DFT results

LaPd2Al2 (P4/nmm); PBEsol; volume of the conventional unit cell (Z = 2): 192.3 Å³
AlGa3S4Cl4 (Cm, No. 8); r²SCAN+D3(BJ); volume of the conventional unit cell: 565.7 Å³; number of formula units Z: 2
Zr2NbN3 (P-6, No. 174); PBEsol; volume of the conventional unit cell (Z = 1): 73.40 Å³
Ti4Fe8SnC3 (Pm-3m, No. 221); r2SCAN; volume of the conventional unit cell: 170.2 Å³; number of formula units Z: 1; volume per atom: 10.64 Å³